SevenNet-0+D3(BJ) (machine-learned potential) gives cadmium mercury selenide (CdHg₅Se₆) (Pm, monoclinic) a volume of the unit cell (12 atoms) of 353.7 Å³. r2SCAN+U predicts that low-temperature orthorhombic La₂NiO₄ has a volume of the unit cell (Z = 4) of 382.2 Å³. PET-OMat-S (machine-learned potential) gives cobalt gallium germanide (Co₂Ga₂Ge) (P3̄m1, trigonal) a volume of the unit cell of 68.81 Å³ and a number of atoms in the cell of 5. PBEsol gives TaPt₅ intermetallic (P6̄2m, hexagonal) a volume of the unit cell of 91.78 Å³ and a number of atoms in the cell of 6. PBE+D3(BJ) gives Pb2ZnI6 (P3m1) a volume of the unit cell (9 atoms) of 338.3 Å³. r2SCAN predicts that Cu2SO (Fmmm) has a volume of the unit cell (32 atoms) of 453.1 Å³. r2SCAN predicts that Ba₂ZnAl₂ intermetallic (Immm, orthorhombic) has a volume of the unit cell (Z = 2) of 323.7 Å³ and a volume per atom of 32.37 Å³. r2SCAN predicts that Ba₂Mg₂Sb₂O (I4/mmm, tetragonal) has a volume of the unit cell of 381.6 Å³ and a number of atoms in the cell of 14. r2SCAN gives yttrium indium germanide (Y₂In₅Ge) (Pmmm, orthorhombic) a volume of the unit cell (8 atoms) of 190.6 Å³ and a volume per atom of 23.83 Å³. PBE gives Au4PbSnP4 (Amm2) a volume of the unit cell (Z = 2) of 427.5 Å³. PET-OMat-S (machine-learned potential) predicts that inverse Heusler Fe₂CoGe has a volume of the unit cell of 186.7 Å³ and a number of formula units Z of 4. rev-vdW-DF2 gives iron palladium phosphide (FePdP) (P4/nmm, tetragonal) (remark: doubtful) a volume of the unit cell of 76.16 Å³, a number of formula units Z of 2 and a volume per atom of 12.69 Å³. PBEsol predicts that BaSrAuZn intermetallic (R3m, rhombohedral) has a volume of the unit cell (hexagonal axes, 12 atoms) of 425.9 Å³. PET-MAD-S 1.6 (machine-learned potential) gives rock-salt GaAs a volume of the unit cell (Z = 4) of 150.9 Å³. r2SCAN gives InBN₂ (R3m, rhombohedral) a volume of the unit cell (hexagonal axes, Z = 3) of 127.1 Å³. r2SCAN predicts that LiNiSb (F-43m) has a volume of the unit cell (Z = 4) of 201.8 Å³ and a volume per atom of 16.82 Å³. LDA predicts that Zr₃S₃SeTe₂ (P31m, trigonal) has a volume of the unit cell (Z = 1) of 216.7 Å³. r2SCAN gives LuBe₂B₂C (I4/mmm, tetragonal) a volume of the unit cell of 119.5 Å³ and a number of atoms in the cell of 12. GAM predicts that calcium cobalt ruthenium germanide (CaCoRuGe₂) (I4̄m2, tetragonal) has a volume of the unit cell (Z = 2) of 175.7 Å³. r2SCAN+rVV10 predicts that Mg₂P₂Se₆ (R3̄, rhombohedral) has a volume of the unit cell (hexagonal axes) of 716.4 Å³ and a number of formula units Z of 3. HSE06 predicts that barium copper silver oxide (Ba₂CuAg₃O₄) (C2/m, monoclinic) has a volume of the unit cell of 366.1 Å³ and a number of atoms in the cell of 20. r2SCAN predicts that manganese titanium selenide (Mn₃Ti₃Se₈) (R3̄m, rhombohedral) has a volume of the unit cell (hexagonal axes, 42 atoms) of 949.2 Å³ and a volume per atom of 22.60 Å³. r2SCAN gives vacancy-ordered double perovskite Cs₂PtI₆ a volume of the unit cell (36 atoms) of 1548 Å³. PBE+D3(BJ) predicts that HfSSe (P3m1, trigonal) has a volume of the unit cell (Z = 1) of 68.59 Å³ and a volume per atom of 22.86 Å³.